When tetragonal HfO₈Ti₃ [No. 111] is calculated with DFT (PBEsol), the volume of the conventional unit cell is 119.5 Å³ and the number of atoms in the cell is 12.